First-principles data

1. VRe8 (I4/mmm), on the lattice of VW8: PBEsol+DMFT coefficient of the T-linear term in the electronic heat capacity 23.301 mJ/(mol K²)
2. Ir1 Si1 Ti1 (P-62m, #189): PBEsol+DMFT coefficient of the T-linear term in the electronic heat capacity 6.261 mJ/(mol K²)
3. VFeCoRh (Pmmm): PBEsol+DMFT coefficient of the T-linear term in the electronic heat capacity 22.500 mJ/(mol K²)
4. Ir3 Rh1 (P63/mmc, #194): PBEsol+DMFT coefficient of the T-linear term in the electronic heat capacity 11.696 mJ/(mol K²)
5. NbB (Pnma): PBEsol+DMFT coefficient of the T-linear term in the electronic heat capacity 1.100 mJ/(mol K²); vs lab value: NbB (Cmcm): Sommerfeld coefficient = 1.55 mJ/(mol K²)
6. Cr1 Mo1 P2 (P-3m1, #164), 1/1 superlattice: PBEsol+DMFT coefficient of the T-linear term in the electronic heat capacity 7.344 mJ/(mol K²)
7. O3 Pb1 Ru1 (Pnma, #62), under 4 GPa pressure: PBEsol+DMFT coefficient of the T-linear term in the electronic heat capacity 21.100 mJ/(mol K²)
8. N1 V8 (P42/mnm, #136): PBEsol+DMFT coefficient of the T-linear term in the electronic heat capacity 28.494 mJ/(mol K²)
9. MnIr2Al3 (P4/mmm), -3.6% biaxial strain in the (110) plane, other dimensions held: PBEsol+DMFT coefficient of the T-linear term in the electronic heat capacity 28.608 mJ/(mol K²)
10. Ni3AuC (Pm-3m), on the lattice of Ni3AuO: PBEsol+DMFT coefficient of the T-linear term in the electronic heat capacity 38.480 mJ/(mol K²)
11. C1 In2 N1 Ti6 (Fm-3m, #225): PBEsol+DMFT coefficient of the T-linear term in the electronic heat capacity 21.33 mJ/(mol K²)
12. Pd2 Sc1 Y1 (P4/mmm, #123): PBEsol+DMFT coefficient of the T-linear term in the electronic heat capacity 5.896 mJ/(mol K²)
13. ω-titanium (Ti): PBEsol+DMFT coefficient of the T-linear term in the electronic heat capacity 1.968 mJ/(mol K²); vs lab value: Ti (α, A3, P63/mmc): Sommerfeld coefficient = 3.3 mJ/(mol K²)
14. LaCuO3 (R-3c), +2% uniaxial strain along [11-20], other dimensions held: PBEsol+DMFT coefficient of the T-linear term in the electronic heat capacity 3.795 mJ/(mol K²)
15. Pd1 Pt1 Sc1 Zn1(100) slab (I-4m2, #119), thickness t = 8.2 Å: PBEsol+DMFT coefficient of the T-linear term in the electronic heat capacity 4.172 mJ/(mol K²)
16. Au3 Bi1 Co2 In2 (Pmm2, #25): PBEsol+DMFT coefficient of the T-linear term in the electronic heat capacity 75.184 mJ/(mol K²)